{"formula": "VCr2Rh9", "sg": "P4/mmm, no. 123", "xc": "r2SCAN + SOC", "orbital magnetic moment of vanadium with spins along c [Bohr magnetons]": -0.001, "orbital moment per V atom (M ∥ a) [Bohr magnetons]": -0.007}
{"formula": "KCrAlH6", "sg": "P-6m2", "xc": "r2SCAN + SOC", "orbital moment per Cr atom (M ∥ a) [Bohr magnetons]": -0.016}
{"formula": "BaCoZnGa2", "sg": "P4/mmm, no. 123", "xc": "r2SCAN + SOC", "orbital magnetic moment of cobalt with spins along c [Bohr magnetons]": 0.039, "orbital moment per Co atom (M ∥ a) [Bohr magnetons]": 0.036}
{"formula": "Ba2InRuO6", "sg": "Fm-3m, no. 225", "xc": "r2SCAN + SOC", "orbital magnetic moment of oxygen with spins along c [Bohr magnetons]": 0.003, "orbital moment per O atom (M ∥ a) [Bohr magnetons]": 0.003}
{"formula": "rubidium hexafluororuthenate(V)", "sg": "R-3m, no. 166", "xc": "r2SCAN + SOC", "orbital magnetic moment of fluorine with spins along c [Bohr magnetons]": 0.004, "orbital moment per F atom (M ∥ a) [Bohr magnetons]": 0.004}
{"formula": "LaCoGa2", "sg": "Cmmm", "xc": "r2SCAN + SOC", "orbital magnetic moment of cobalt with spins along c [Bohr magnetons]": 0.084}
{"formula": "spinel manganese(IV) oxide", "xc": "r2SCAN + SOC", "orbital moment per Mn atom (M ∥ a) [Bohr magnetons]": -0.014, "orbital moment per O atom (M ∥ a) [Bohr magnetons]": 0.002}
{"formula": "C12H8FeMoN2O4", "sg": "P21/m, no. 11", "xc": "r2SCAN + SOC", "Fe orbital moment for magnetization along [−0.35 0 1] [Bohr magnetons]": 0.059, "Fe orbital moment for magnetization along [1 0 0.38] [Bohr magnetons]": 0.017}